Calculated properties

We ran r²SCAN on Ba3In2 in C2/c and found that its CIELAB lightness L* is 73, its a* is 0.00, its b* (CIELAB color) is 6 and its CIELAB chroma C* is 6. When Mn3Si in Pmm2 is calculated with r²SCAN, the maximum ρλ over the transport axes is 24.8 ×10⁻¹⁶ Ω m².